First-principles data

Cr2W2CN3 (space group P-6m2) by r2SCAN+rVV10 -> D(E) averaged from about 0.4 eV below to about 0.4 eV above E_F 0.549 states/eV per atom
Pt3Ag5Ta (space group Imm2) by TM -> D(E) averaged from about 0.4 eV below to about 0.4 eV above E_F 0.482 states/eV per atom
Ti2W3Si2C7 (space group R3m) by r2SCAN-L -> D(E) averaged from about 0.4 eV below to about 0.4 eV above E_F 0.400 states/eV per atom
Al2RuNb (space group P4/mmm), cadmium replacing aluminum (Cd_{Al}), doped with 25% cadmium by PBEsol -> D(E) averaged from about 0.4 eV below to about 0.4 eV above E_F 0.689 states/eV per atom
V3Mn3Si2 (space group Pn-3m) by WC -> D(E) averaged from about 0.4 eV below to about 0.4 eV above E_F 1.228 states/eV per atom, spin polarisation of the electronic states near the Fermi level 20.97 %, largest single-site spin moment (m_max) 1.189 μB
Al3B3Sb4As2 (space group P3m1) by HISS -> D(E) averaged from about 0.4 eV below to about 0.4 eV above E_F 0.022 states/eV per atom
Cu2InSeS2 (space group Cc) by mBEEF -> D(E) averaged from about 0.4 eV below to about 0.4 eV above E_F 0.485 states/eV per atom
Ru6ZnSi5 (space group C2/m), Pb substituting for Si (site 1 of 3), 1 in 10 by HSE03 -> D(E) averaged from about 0.4 eV below to about 0.4 eV above E_F 0.201 states/eV per atom
V3B3C (space group Cmcm) by HSEsol -> D(E) averaged from about 0.4 eV below to about 0.4 eV above E_F 0.298 states/eV per atom
NiAsO2 (space group P1), treated as non-magnetic by r2SCAN -> D(E) averaged from about 0.4 eV below to about 0.4 eV above E_F 0.369 states/eV per atom, total energy relative to the FM-initialised calculation 336.5 meV per Ni atom
Mo2CrLi3O6 (space group C2/m) by PBEsol (remark: not the ground state) -> D(E) averaged from about 0.4 eV below to about 0.4 eV above E_F 0.213 states/eV per atom, spin polarisation of the electronic states near the Fermi level -18.18 %, largest single-site spin moment (m_max) 1.731 μB
Zn3La3SiGe2 (space group R32) by r2SCAN -> D(E) averaged from about 0.4 eV below to about 0.4 eV above E_F 0.584 states/eV per atom, highest zone-center phonon frequency of the computed cell 321.9 cm^-1, energy of mixing ΔE_mix (reference states: LaZnSi and LaZnGe, both in space group P-6m2) -0.814 meV per atom
CuRh2W (space group I4/mmm) by r2SCAN -> D(E) averaged from about 0.4 eV below to about 0.4 eV above E_F 0.448 states/eV per atom
hafnium mononitride (space group P6_3/mmc) by HSE06 -> D(E) averaged from about 0.4 eV below to about 0.4 eV above E_F 0.201 states/eV per atom
PdCN2 (space group P6_3/mmc) by MS1 (remark: doubtful: a missing or small moment may come from starting with too little spin, or none) -> D(E) averaged from about 0.4 eV below to about 0.4 eV above E_F 0.313 states/eV per atom